Calculated properties

MnFeTi(PO<sub>4</sub>)<sub>3</sub> (R3c) by r2SCAN+U => rms displacement at 298 K (Mn, c) 0.069 Å, rms displacement at 298 K (Mn, perpendicular to c) 0.109 Å, rms displacement at 298 K (Fe, c) 0.065 Å, rms displacement at 298 K (Fe, perpendicular to c) 0.073 Å, rms displacement at 298 K (Ti, c) 0.061 Å, rms displacement at 298 K (Ti, perpendicular to c) 0.068 Å
scandium hafnium silver nitride Sc<sub>2</sub>HfAgN (P4/mmm) by r²SCAN => shear modulus 84.0 GPa, Young's modulus 208 GPa, Poisson ratio 0.24, density 7.58 g/cm³, hydrostatic bulk modulus 132 GPa, universal anisotropy index 0.05
rubidium selenide Rb<sub>2</sub>Se<sub>3</sub> (Cmc2<sub>1</sub>), conduction electrons by HSE06 + SOC => Seebeck coefficient at 900 K (doping 1e+18 per cm³) -606 μV/K, Seebeck coefficient at 900 K (doping 1e+19 per cm³) -408 μV/K, Seebeck coefficient at 900 K (doping 1e+20 per cm³) -216 μV/K, Seebeck coefficient at 900 K (doping 1e+21 per cm³) -56 μV/K
magnesium arsenide MgAs<sub>4</sub> (P4<sub>1</sub>2<sub>1</sub>2), temperature: 900, bands: hse06, carriers: electrons, doping: 19 by perturbation theory (r2SCAN) => electronic permittivity, as AMSET was given it 11.4
barium lanthanum platinum arsenide BaLaPt<sub>2</sub>As<sub>2</sub> (P-3m1) by r²SCAN => colour CIELAB (L*) 66, colour CIELAB (a*) 5, colour CIELAB (b*) 9, colour CIELAB (C*) 11
ordered MnCoNiIn<sub>0.5</sub>Ga<sub>0.5</sub> (P-4m2) by r2SCAN + SOC => orbital moments (spins along c, Co) 0.040 μB, orbital moments (spins along c, Ni) 0.022 μB, orbital moments (spins along a, Co) 0.041 μB, orbital moments (spins along a, Ni) 0.022 μB
ordered Mg<sub>0.2</sub>Hg<sub>0.8</sub>Te (I-4), temperature: 300 by Boltzmann equation in the hybrid HSE06 => mean lattice thermal conductivity at 300 K by the Boltzmann equation in HSE06 0.95 W/(m K), lattice thermal conductivity in its worst direction at 300 K by the Boltzmann equation in HSE06 0.91 W/(m K), ratio of the best direction's lattice thermal conductivity to the worst's at 300 K by the Boltzmann equation in HSE06 1.08, mean width of the phonons, as a share of their frequency, in HSE06 at 300 K 6.6 %
MgSn2Sb2 (Cmc21) by r2SCAN+rVV10 => formation energy 0.0 eV/atom
radium uranium zirconium oxide Ra<sub>2</sub>UZrO<sub>6</sub> (Fm-3m) by HSE06 => calculated band gap 2.3 eV
vanadium tungsten chromium nitride V<sub>4</sub>WCr<sub>3</sub>N<sub>4</sub> (Amm2) by PBEsol => density of states within about 0.4 eV of the Fermi level 0.530 states/eV per atom, shear modulus (Hill average) 173.4 GPa, Young's modulus (Hill average) 439.0 GPa, Poisson's ratio (Hill average) 0.265, longitudinal speed of sound in a polycrystal 8.011 km/s, transverse speed of sound in a polycrystal 4.527 km/s
yttrium nickel sulfide Y<sub>2</sub>NiS (Cmcm) by r²SCAN (remark: metallic, and in good metals electrons carry most of the heat) => bulk over shear modulus 1.96, longitudinal sound speed 5.24 km/s, transverse sound speed 2.89 km/s, mean sound speed 3.22 km/s, Debye temperature 348 K, minimum lattice thermal conductivity 0.81 W/(m K)
NaAlO2 (Cm) by r²SCAN => bulk modulus 89 GPa
LaCuTeS (P2<sub>1</sub>/c), F at the S position by r2SCAN with HSE06 band edges => transition level above valence band (+1/0) 1.05 eV, transition level below conduction band (+1/0) 0.01 eV
calcium ruthenium trioxide (R-3c) by r²SCAN => log moment slope with log volume 0.05, hydrostatic bulk modulus 190 GPa
sodium molybdenum oxide NaMo<sub>3</sub>O<sub>8</sub> (Amm2) by r²SCAN => least plasma energy over polarisations 1.04 eV, ratio of the second-greatest to the greatest of the three principal plasma energies 0.71, share of sunlight that a flat surface absorbs 40 %, transmittance of daylight through a film 10 nm thick 89 %, plasmonic quality −ε1/ε2 at 633 nm 2.40, reflectance at 633 nm 77 %
yttrium tungsten zinc carbide Y<sub>2</sub>W<sub>4</sub>Zn<sub>3</sub>C<sub>3</sub> (C2/c) by r²SCAN => electrons per atom (filled shells, Y 4d) 2.4, band centre from the Fermi level (filled shells, Y 4d) -2.96 eV, electrons per atom (filled shells, W 5d) 5.0, band centre from the Fermi level (filled shells, W 5d) -3.46 eV, electrons per atom (filled shells, Zn 3d) 9.9, band centre from the Fermi level (filled shells, Zn 3d) -7.35 eV